{"formula": "NdGa₂Al₂", "sg": "I4/mmm, no. 139", "xc": "r2SCAN", "intraband plasma frequency [eV]": 5.47, "root mean square (RMS) electron velocity on the Fermi surface [×10⁵ m/s]": 7.38, "product of electrical resistivity ρ and carrier mean free path λ [×10⁻¹⁶ Ω m²]": 13.1, "minimum plasma frequency [eV]": 4.91, "largest intraband plasma frequency [eV]": 6.45, "ρλ product along the best axis [×10⁻¹⁶ Ω m²]": 9.83}
{"formula": "LaScGa₄", "sg": "P6/mmm, no. 191", "xc": "r2SCAN", "intraband plasma frequency [eV]": 4.14, "root mean square (RMS) electron velocity on the Fermi surface [×10⁵ m/s]": 4.88, "product of electrical resistivity ρ and carrier mean free path λ [×10⁻¹⁶ Ω m²]": 15.1, "minimum plasma frequency [eV]": 3.84, "largest intraband plasma frequency [eV]": 4.28, "ρλ product along the best axis [×10⁻¹⁶ Ω m²]": 15.0}
{"formula": "Sc3Ir2CuAl3", "sg": "P-62m", "xc": "r2SCAN", "intraband plasma frequency [eV]": 4.49, "root mean square (RMS) electron velocity on the Fermi surface [×10⁵ m/s]": 4.44, "product of electrical resistivity ρ and carrier mean free path λ [×10⁻¹⁶ Ω m²]": 12.2, "minimum plasma frequency [eV]": 3.14, "largest intraband plasma frequency [eV]": 6.39, "ρλ product along the best axis [×10⁻¹⁶ Ω m²]": 6.84}
{"formula": "Zr3PdCu2Al3", "sg": "P-62m", "xc": "r2SCAN", "intraband plasma frequency [eV]": 2.65, "root mean square (RMS) electron velocity on the Fermi surface [×10⁵ m/s]": 3.24, "product of electrical resistivity ρ and carrier mean free path λ [×10⁻¹⁶ Ω m²]": 23.7, "minimum plasma frequency [eV]": 2.00, "largest intraband plasma frequency [eV]": 3.61, "ρλ product along the best axis [×10⁻¹⁶ Ω m²]": 13.6}